Simulation summary

Compound & Space group & Functional & Single-layer total magnetization [μB per formula unit] & Layer height h from lowest to highest nucleus [angstrom] & Strain ε of the layer when freed from the bulk [%] & Layer-to-layer distance in the crystal [angstrom] & min. interlayer contact length [angstrom] \\
\hline
rhombohedral MnPt₃Te₈ & R3̄m & r2SCAN+rVV10 & 3 & 2.89 & -0.5 & 6.04 & 3.87 \\